{"compound": "Cu₃ScCl₆", "space_group": "R3̄", "method": "r²SCAN", "cell volume V (hexagonal axes, Z = 3) [Å³]": 695.7, "volume per atom [Å³]": 23.19}
{"compound": "PrLuSe₃", "space_group": "Cmcm", "method": "r²SCAN", "unit-cell volume [Å³]": 527.2, "number of formula units Z": 4}
{"compound": "luzonite-type In₀.₂₅Ga₀.₇₅P", "space_group": "P4̄3m", "method": "GGA-PBEsol", "conventional cell volume (8 atoms) [Å³]": 170.7}
{"compound": "Nb₂S₂SeTe", "space_group": "P3m1", "method": "PBE+D3(BJ)", "cell volume [Å³]": 124.7, "number of atoms in the cell": 6}
{"compound": "Cu₅AuSn₂", "space_group": "Amm2", "method": "GGA-PBE", "volume of the conventional unit cell (Z = 2) [Å³]": 248.4}
{"compound": "YHf₂NiCu₂Al₃", "space_group": "Amm2", "method": "r²SCAN", "cell volume (18 atoms) [Å³]": 301.3}
{"compound": "MnFePtCo₉", "space_group": "P3m1", "method": "SevenNet-0 (machine-learned potential)", "unit cell volume [Å³]": 136.2, "number of formula units Z": 1}
{"compound": "InSbSeTe₂", "space_group": "C2/m", "method": "PBE+D3(BJ)", "volume of the conventional unit cell [Å³]": 580.1, "number of formula units Z": 4, "volume per atom [Å³]": 29.00}